With DFT (r2SCAN), we obtain for La2HfZrP4 (P2/m) a P 3p-band center vs. EF (occupied states) of -3.19 eV.

Calculations on Y2MgSnC (P4/mmm) with DFT (r2SCAN) yield a C 2p-band center vs. EF (occupied states) of -2.12 eV.